Calculated properties

| crystal | case | functional | refractive index at 1550 nm including spin-orbit coupling (for photon energies below the direct gap) | birefringence at 1550 nm (if below the direct band gap, with SOC) |
|---|---|---|---|---|
| chalcopyrite InGaP2 | gap: HSE06, wavelength: 1550, thickness: 500 | PBE with spin-orbit coupling, by independent particles and with the shift to HSE06's gap, at 1550 nm | 3.11 | 0.021 |